We ran r²SCAN+D3(BJ) on Ca2SCl2 (P-3m1, #164) and found that its mean electron effective mass is 0.65 electron masses.

We ran PBEsol on Zn2Ba4PNAs2 (Pm, #6) ((001) plane strained biaxially by -1.5%, remaining dimensions unchanged) and found that its mean electron effective mass is 0.31 electron masses.